Calculated properties

We ran r2SCAN+rVV10 on Im-3m Cr(110) on I4/mcm CuAl2(211) and found that its work of separation is 3.95 J/m², its shortest distance across is 2.45 Å and its contact potential is 0.564 eV.
When aluminum arsenide (110) on a zinc selenide (110) substrate is calculated with r2SCAN+rVV10, the work of separation is 1.53 J/m², the shortest distance across is 2.40 Å and the interface dipole is 0.109 eV.
When Ti2AlC(0001) on a CuAu3(111) substrate is calculated with r2SCAN+rVV10, the work of separation is 4.17 J/m², the shortest distance across is 2.64 Å and the contact potential is -0.454 eV.
When hafnium monosilicide (110) on a silver zinc tin sulfide (001) substrate is calculated with r2SCAN+rVV10 (remark: this method failed a lab check: work of separation), the work of separation is 1.51 J/m².
When tungsten disilicide (101) on a BaAgSb(0001) substrate is calculated with r2SCAN+rVV10 (remark: this method failed a lab check: work of separation), the work of separation is 0.89 J/m².
When rubidium chloride (100) on an Ag2GeS3(110) substrate is calculated with r2SCAN+rVV10, the work of separation is 0.259 J/m², the shortest distance across is 2.65 Å and the interface dipole is -2.04 eV.
We ran r2SCAN+rVV10 on calcium oxide (100) on a barium nickelate (10-10) substrate, coincidence cell 2 and found that its work of separation is 0.510 J/m², its shortest distance across is 2.73 Å and its interface dipole is 0.819 eV.
We ran r2SCAN+rVV10 on RbErO2(0001) on a hafnium silicate (100) substrate and found that its work of separation is 0.321 J/m², its shortest distance across is 3.13 Å and its interface dipole is -1.34 eV.
When P-3m1 BaMg2Bi2(0001) on P63/mmc WSe2(0001) is calculated with r2SCAN+rVV10, the work of separation is 0.364 J/m² and the shortest distance across is 3.00 Å.
We ran r2SCAN+rVV10 on Ca4Bi2O(001) on a lutetium orthovanadate (110) substrate and found that its work of separation is 0.69 J/m², its shortest distance across is 2.29 Å and its interface dipole is -0.69 eV.
When Pnnm RuP2(101) on Fd-3m Si(100) is calculated with r2SCAN+rVV10, the work of separation is 2.56 J/m², the shortest distance across is 2.20 Å and the interface dipole is 2.33e-05 eV.
When copper monotelluride (001) on a copper indium telluride (001) substrate is calculated with r2SCAN+rVV10 (remark: this method failed a lab check: work of separation), the work of separation is 0.16 J/m².